Calculated properties

Within r2SCAN+U, FrCrF4 (#189) is found to have a total magnetization of 0.00 μB per formula unit.
Within rev-vdW-DF2, BaSr2Bi4I2 (#139) is found to have a magnetic moment of 0.00 μB/formula unit.
Cs3AuPb2Sn2 (#59) was studied in r2SCAN+rVV10, where its net moment equals 0.00 μB/formula unit.
Within r2SCAN+rVV10, La4Rh3 (#220) is found to have a magnetic moment of 0.00 μB/formula unit.
Within DFT-r2SCAN, MgTaNb (#67) is found to have a net magnetic moment of 0.00 μB per formula unit.
Within HSE06+D3, Li2SiOS2 (#36) is found to have a magnetic moment of 0.00 μB/formula unit.
Within DFT-r2SCAN, TaNiGe (#62) is found to have a total magnetic moment of 0.00 μB/formula unit.
Within DFT-HSE06, lithium aluminium sulfate (#5) is found to have a total spin moment of 0.00 μB per formula unit.
Cs2ZrS2Cl2 (#139) was studied in DFT-r2SCAN, where its total magnetic moment equals 0.00 μB per formula unit.
FeCo4 (#12) was studied in DFT-r2SCAN, where its total magnetic moment per formula unit equals 10.49 μB.
Within DFT-r2SCAN, MnFeCoPd (P4mm) (remark: doubtful: it relaxed to a cell whose proportions differ from the given one's by over 8%; another spin order may be lower) is found to have a magnetic moment per formula unit of 8.89 μB.
NdBiCuO4 (#107) was studied in vdW-DF3-opt2 (remark: 4f moments left out; the magnetic order is undecided), where its net moment equals 0.10 μB/formula unit.
Within r2SCAN+U, Na3Fe(BO3)(PO4) (#11) is found to have a total spin moment of 0.00 μB per formula unit.
Ca2FeO3Cl (#129) was studied in r2SCAN+U+rVV10, where its total magnetization equals 0.00 μB per formula unit.
Within DFT-r2SCAN, ruarsite (RuAsS) (#14) is found to have a net magnetic moment of 0.00 μB per formula unit.
TaMnPd6 (#123) was studied in r2SCAN-L, where its magnetic moment equals 4.57 μB per formula unit.
Within DFT-r2SCAN, Ti4AlSiN2 (#187) is found to have a magnetic moment of 0.00 μB per formula unit.
Within TM, AgCoPd2As2 (#115) (remark: another spin order may be lower) is found to have a total magnetic moment per formula unit of 1.37 μB.
Within DFT-r2SCAN, Co7Pd (#187) is found to have a magnetic moment of 13.09 μB per formula unit.
Within DFT-PBE, Sc5Ni4Si2P4 (Immm) (remark: another spin order may be lower) is found to have a total magnetic moment per formula unit of 0.57 μB.
Within DFT-r2SCAN, SrCoMoN3 (#12) (remark: the magnetic order is undecided) is found to have a net magnetic moment of 0.15 μB per formula unit.
Within PBEsol+SOC, Ni2CuAgC8N8 (Amm2) (remark: doubtful: the run may have ended in a false, metastable or unconverged electronic or spin state; another spin order may be lower) is found to have a magnetic moment of 0.93 μB per formula unit.
RhBO3 (#167) was studied in DFT-r2SCAN, where its magnetic moment equals 0.00 μB/formula unit.
sodium hexafluoroarsenate(V) (#148) was studied in r2SCAN+rVV10, where its magnetic moment equals 0.00 μB per formula unit.